formula & space group & theory & mean free path of electrons at 300 K in r2SCAN, with any correction for spin-orbit coupling [nm] & phonon-limited resistivity at 300 K in r2SCAN, with any correction for spin-orbit coupling [μΩ cm] \\
\hline
Li-Cu-Ag compound Li4Cu2Ag3 & No. 2 & phonons alone in r2SCAN, at 300 K & 13.5 & 8.67 \\